Calculated properties

We ran DFT-HSE06 on Ge3Si (space group P-4m2) and found that its theoretical bandgap is 0.91 eV.
We ran DFT-HSE06 on Pt2Pd3Si4 (space group P3m1) and found that its theoretical bandgap is 0.00 eV.
When Cs2RbK3H6 (space group C2/m) is calculated with DFT-HSE06, the theoretical bandgap is 3.65 eV.
We ran DFT (LDA) on C14H10N4O4 (space group P-1) (uniaxial strain ε = -2.4% along [100]) and found that its theoretical bandgap is 2.30 eV.
We ran DFT-r2SCAN on Mg16Al13 (space group I-43m) and found that its theoretical bandgap is 0.00 eV.
We ran DFT-HSE06 on Rb2MnH6 (space group Fm-3m) and found that its theoretical bandgap is 4.55 eV.
When RbAcSnS3 (space group P2_1/m) is calculated with DFT-HSE06, the theoretical bandgap is 1.68 eV.
When Na2YBiTe4 (space group P2/m) is calculated with DFT-PBEsol, the theoretical bandgap is 1.37 eV.
We ran DFT-HSE06 on K3SnSe3 (space group P2_1/c) and found that its theoretical bandgap is 2.53 eV.
When Li3YU2Te6 (space group C2/m) is calculated with DFT-HSE06, the theoretical bandgap is 0.95 eV.
We ran DFT-HSE06 on Na3Bi2MnS6 (space group C2/m) and found that its theoretical bandgap is 0.50 eV.
We ran DFT-HSE06 on GeSe (space group R3m) and found that its theoretical bandgap is 0.61 eV. As measured, GeSe (orthorhombic, Pnma) has a band gap of 1.16 eV.
When Na2ZnPo2 (space group Ibam) is calculated with r²SCAN+rVV10, the theoretical bandgap is 1.44 eV.
We ran DFT-HSE06 on Pb2Sn2S3Se (space group R3m) and found that its theoretical bandgap is 0.25 eV.
When Mg2SnHg2S5 (space group R3m) (at a pressure of 12 GPa) is calculated with DFT-HSE06, the theoretical bandgap is 0.00 eV.
We ran DFT-HSE06 on Y8PdTe4Se3 (space group R-3m) and found that its theoretical bandgap is 0.00 eV.
When Zr3Ni2Si4 (space group C2/m) is calculated with DFT-HSE06, the theoretical bandgap is 0.00 eV.
We ran DFT-HSE06 on a random solid solution of MgxPt1−xS (x = 0.933) (space group Fm-3m) and found that its theoretical bandgap is 2.16 eV.
When RbGaGeBr6 (space group P312) (using the RbScGeBr6 cell parameters) is calculated with DFT-HSE06, the theoretical bandgap is 2.96 eV.
We ran r²SCAN+rVV10 on GeIr2O7 (space group C222_1) and found that its theoretical bandgap is 0.00 eV.
When scheelite-type potassium metaperiodate is calculated with DFT-PBE, the theoretical bandgap is 2.39 eV.
We ran DFT-r2SCAN on SrAgAu (space group C2/m) and found that its theoretical bandgap is 0.00 eV.
When ScInN2 (space group Cmmm) (periodic 1/1 multilayer) is calculated with DFT-r2SCAN, the theoretical bandgap is 1.80 eV.
We ran DFT-HSE06 on InGa2BP4 (space group Pm) and found that its theoretical bandgap is 1.27 eV.